Simulation summary

r2SCAN meta-GGA gives ZnAlF5·2H2O (Imma) an electron mass (along a) of 0.52 m_e, an electron mass (along c) of 0.54 m_e and an electron mass (along b) of 0.57 m_e.
r²SCAN+U gives EuFe4Cm3O12 (Pm) an electron mass (at 7° from the normal to the ab plane) of 11 m_e and an electron mass (at 7° from a) of 18 m_e.
r2SCAN meta-GGA gives Li3Mg2BrO6 (C2/m) an electron mass (at 12° from [10−1]) of 2.6 m_e and an electron mass (across that direction) of 1.1 m_e.
r2SCAN meta-GGA gives Na2MgSi (P63/mmc) an electron mass (in the ab plane) of 0.25 m_e and an electron mass (along c) of 0.35 m_e.